Calculations on Zr6Ge2N (P-31m) with SevenNet-0 (machine-learned potential) yield a cell volume per atom of 20.9 Å^3/atom.
With r2SCAN, we obtain for O$_{5}$PtSrY$_{2}$ (P4/mbm) a cell volume per atom of 13.6 Å^3/atom.